With r²SCAN, we obtain for ZrSb [P213] (remark: metallic, and in good metals electrons carry most of the heat) an electronic part of the thermal conductivity at 300 K derived from the electrical resistivity via the W–F law of 32 W m-1 K-1, a bulk/shear modulus ratio of 1.83, a longitudinal speed of sound of 4.96 km s⁻¹, a transverse wave speed cT of 2.79 km s⁻¹, a Debye velocity of 3.10 km s⁻¹, a θ_Debye of 326 K and a minimal lattice thermal conductivity (k_min) of 0.73 W m-1 K-1.
With r²SCAN, we obtain for Sc2ZrO [P63/mmc] (remark: metallic, and in good metals electrons carry most of the heat) a PBEsol Wiedemann-Franz electronic thermal conductivity κel at 300 K of 10 W m-1 K-1, a bulk/shear modulus ratio of 1.65, a longitudinal speed of sound of 6.38 km s⁻¹, a transverse wave speed cT of 3.69 km s⁻¹, a Debye velocity of 4.09 km s⁻¹, a θ_Debye of 470 K and a minimal lattice thermal conductivity (k_min) of 1.1 W m-1 K-1.
With r²SCAN, we obtain for W2CoIr [P4/mmm] (remark: metallic, and in good metals electrons carry most of the heat) an electronic part of the thermal conductivity at 300 K derived from the electrical resistivity via the W–F law of 69 W m-1 K-1, a bulk/shear modulus ratio of 1.84, a longitudinal speed of sound of 5.29 km s⁻¹, a transverse wave speed cT of 2.97 km s⁻¹, a Debye velocity of 3.31 km s⁻¹, a θ_Debye of 408 K and a minimal lattice thermal conductivity (k_min) of 1.1 W m-1 K-1.
Calculations on SrPt4Ag [F-43m] with r²SCAN (remark: metallic, and in good metals electrons carry most of the heat) yield an electronic part of the thermal conductivity at 300 K derived from the electrical resistivity via the W–F law of 29 W m-1 K-1, a bulk/shear modulus ratio of 2.59, a longitudinal speed of sound of 3.98 km s⁻¹, a transverse wave speed cT of 2.01 km s⁻¹, a Debye velocity of 2.25 km s⁻¹, a θ_Debye of 254 K and a minimal lattice thermal conductivity (k_min) of 0.64 W m-1 K-1.